Within MACE-MPA-0 (machine-learned potential), TaMoN2 (Pmm2, #25) is found to have a unit cell volume (4 atoms) of 41.92 Å³ and a volume per atom of 10.48 Å³.
Rb2Mg3S4 (Ibam, #72) was studied in r2SCAN+rVV10, where its cell volume V equals 930.6 Å³ and its number of formula units Z equals 4.
MnP4O11 (P21/c, #14) was studied in r2SCAN+U, where its cell volume (Z = 4) equals 878.7 Å³ and its volume per atom equals 13.73 Å³.
SrCaAl4 (F-43m) was studied in r²SCAN, where its volume of the conventional unit cell equals 536.9 Å³ and its number of formula units Z equals 4.
Within MACE-MPA-0 (machine-learned potential), HgCd3S2Te2 (P3m1, #156) is found to have a unit cell volume of 252.6 Å³, a number of formula units Z of 1 and a volume per atom of 31.58 Å³.
(P4N4Br8)(BrCl)2 (P-1) was studied in r2SCAN+D4, where its cell volume V equals 548.8 Å³, its number of formula units Z equals 1 and its volume per atom equals 27.44 Å³.
half-Heusler ZrIrAs was studied in HSE06, where its unit cell volume equals 226.6 Å³, its number of atoms in the cell equals 12 and its volume per atom equals 18.89 Å³.
Within r²SCAN, Na2Li2B2O5 (Cmcm, #63) is found to have a unit cell volume (Z = 4) of 436.9 Å³.
Within r²SCAN, Ba2NiPdO6 (R3, #146) is found to have a conventional cell volume (hexagonal axes) of 439.4 Å³ and a number of atoms in the cell of 30.
Within r²SCAN, Ca4PdPt (C2/c, #15) is found to have a cell volume V of 672.0 Å³ and a number of formula units Z of 4.
Pd2HfGa (Fm-3m) was studied in revPBE+D3, where its unit cell volume equals 253.4 Å³ and its number of formula units Z equals 4.
rock-salt ZnS (Fm-3m) was studied in PBEsol, where its unit cell volume (8 atoms) equals 126.7 Å³.